Computed values

When Ag6(AsF6)F6 [R-3] is calculated with r²SCAN, the plasma energy is 0.43 eV, the rms band velocity at the Fermi level is 0.59 ×10⁵ m/s, the resistivity–mean free path product (ρλ) is 164 ×10⁻¹⁶ Ω m², the lowest Drude plasma frequency is 0.29 eV, the maximum plasma energy ħω_p is 0.49 eV and the electrical resistivity times electron mean free path (ρ·λ) for transport along the best axis is 130 ×10⁻¹⁶ Ω m².

When Zn2InF8 [P-1] is calculated with r2SCAN+rVV10, the 11 component of the elastic stiffness tensor in Voigt notation is 138 GPa, the 12 component of the elastic stiffness tensor in Voigt notation is 21.4 GPa, the 13 component of the elastic stiffness tensor in Voigt notation is 35.7 GPa, the 22 component of the elastic stiffness tensor in Voigt notation is 39.8 GPa, the 23 component of the elastic stiffness tensor in Voigt notation is 29.7 GPa and the 33 component of the elastic stiffness tensor in Voigt notation is 97.2 GPa.

We ran r²SCAN on a single tin impurity atom in Y3NiIr2In3 [P-62m] (remark: it replaces In) and found that its solution energy at the solubility limit is -0.01 eV and its misfit volume ΔV is -0.3 Å³ per solute atom.

When n-type conduction in Sr2AuP [P21/m] is calculated with HSE06 + spin-orbit coupling, the max. power factor/τ (T = 300 K) is 7.8 ×10¹⁰ W/(m K² s), the max. power factor/τ (T = 600 K) is 25 ×10¹⁰ W/(m K² s) and the max. power factor/τ (T = 900 K) is 46 ×10¹⁰ W/(m K² s).

We ran r²SCAN on the Ti_Si–C_N center in beta-silicon nitride and found that its (+1/0) defect level above the top of the valence band is 0.44 eV, its (0/-1) defect level above the top of the valence band is 1.05 eV and its (-1/-2) defect level above the top of the valence band is 4.33 eV.

We ran r²SCAN on Bi2GaAlO6 [P21/c] and found that its electron effective mass m* is 0.59 m_0.

When FeSi-type RhSn is calculated with BEEF-vdW, the density of states within about 0.4 eV of the Fermi energy is 0.427 states/eV per atom.

When the (311) surface of BaZnGeSe4 [Ama2] is calculated with r²SCAN, the γ_surf is 0.42 J/m2.

When CaBeO2 [P3121] (temperature: 300) is calculated with Boltzmann equation in the hybrid HSE06, the average lattice thermal conductivity at room temperature (HSE06) is 9.1 W/(m K), the κ_L along the lowest-κ direction at room temperature (HSE06, BTE) is 8.53 W/(m K), the κ_L anisotropy (max/min) at room temperature from the HSE06 phonon BTE is 1.19, the average phonon linewidth as a percentage of frequency at room temperature from a BTE calculation at the HSE06 level is 1.66 % and the coherence (tunnelling) conductivity normalised to total κ_L at room temperature (HSE06 + BTE) is 5.30 %.

When La3NiAl5 [P-62m] is calculated with HSE06, the softest optical mode frequency at q = 0 (negative if unstable) is 97.33 cm^-1.

We ran r²SCAN on Ca2SnO2S2 [C2/m] and found that its RMS atomic displacement (O, a axis, 298 K) is 0.087 Å, its u_rms(O) along b at 298 K is 0.096 Å, its rms displacement of O along c at 298 K is 0.109 Å, its RMS atomic displacement (S, a axis, 298 K) is 0.129 Å, its u_rms(S) along b at 298 K is 0.098 Å and its rms displacement of S along c at 298 K is 0.102 Å.

When Pt5Sn2 [P4/mmm] is calculated with r²SCAN, the σ_abs/V for a small spherical nanoparticle in water at λ = 400–700 nm is 13 μm²/μm³ and the σ_abs/V for a small spherical nanoparticle in water at λ = 700–1350 nm is 2.5 μm²/μm³.

We ran r2SCAN+U on CaNiP2O7 [P-1] and found that its first-order pressure coefficient of the electronic gap is 30.4 meV/GPa, its computed hydrostatic deformation potential of the gap (dE_g/dlnV) is -2.72 eV, its logarithmic derivative of the magnetic moment with respect to volume is -0.01 and its K is 89.4 GPa.

We ran r2SCAN+rVV10 on Rb3BiS3 [P213] and found that its V/N is 33.2 Å3/atom.

We ran r²SCAN on NbNi4Zn3 [R-3m] and found that its plasma energy is 3.63 eV, its rms band velocity at the Fermi level is 3.16 ×10⁵ m/s, its resistivity–mean free path product (ρλ) is 13.3 ×10⁻¹⁶ Ω m², its lowest Drude plasma frequency is 3.54 eV, its maximum plasma energy ħω_p is 3.67 eV and its electrical resistivity times electron mean free path (ρ·λ) for transport along the best axis is 12.5 ×10⁻¹⁶ Ω m².

When the Mo_Al defect in Zr3AlC2 MAX phase (sublattice concentration 1/6) is calculated with PET-OMat-S (machine-learned potential), the energy of substitution is 2.13 eV.

We ran r2SCAN+U on GdTiMoO6 [P21/m] and found that its formation energy from the elements is -3.00 eV per atom.

We ran r2SCAN+rVV10 on C3H11ClNOP [P-1] and found that its electron effective mass m* is 0.69 m_0.

When Sc2Ni2Si3 [Cmcm] is calculated with r²SCAN, the Sc 3d PDOS at E_F (states/eV/Sc atom) is 0.54, the Ni 3d PDOS at E_F (states/eV/Ni atom) is 0.51 and the Si 3p PDOS at E_F (states/eV/Si atom) is 0.22.

We ran r2SCAN+rVV10 on Ba2ScZrS6 [P21/c] and found that its electric field gradient (EFG) V_zz at barium nuclei is 3.92 ×10²¹ V/m², its asymmetry parameter of the electric field gradient at Ba is 0.54, its magnitude of the Ba quadrupole coupling constant is 22.3 MHz, its highest ν_NQR(Ba) is 11.7 MHz, its electric field gradient (EFG) V_zz at scandium nuclei is -0.08 ×10²¹ V/m² and its asymmetry parameter of the electric field gradient at Sc is 0.58.

When YAu8Ga2 [C2/m] is calculated with r²SCAN, the maximum ρλ over the transport axes is 27.2 ×10⁻¹⁶ Ω m².

We ran HSE06 on type-II clathrate germanium and found that its computed E_g (direct) is 1.42 eV and its computed E_g^SOC is 1.42 eV.

When Cu2FeSnS4 [P-42m] is calculated with r²SCAN, the mean Bader basin volume V_Bader of Cu is 13.8 Å^3, the mean Bader basin volume V_Bader of Fe is 13.0 Å^3, the mean Bader basin volume V_Bader of Sn is 18.9 Å^3 and the mean Bader basin volume V_Bader of S is 24.5 Å^3.

When C12H24CdCl6N4O2 [P-1] is calculated with r2SCAN+rVV10, the electric field gradient (EFG) V_zz at cadmium nuclei is 4.84 ×10²¹ V/m², the asymmetry parameter of the electric field gradient at Cd is 0.61, the electric field gradient (EFG) V_zz at oxygen nuclei is -13.6 ×10²¹ V/m², the asymmetry parameter of the electric field gradient at O is 0.79, the magnitude of the O quadrupole coupling constant is 8.41 MHz and the highest ν_NQR(O) is 2.30 MHz.